Simulation summary

| Crystal | Symmetry | Case | Method | Remark | Surface energy [J/m2] |
|---|---|---|---|---|---|
| breithauptite (NiSb) | P63/mmc | (10-10) surface, ending in Sb over 2 Ni | DFT-r2SCAN | - | 0.9 |
| CaO3 | Aea2 | (111) surface | DFT-r2SCAN | may be polar | 1.0 |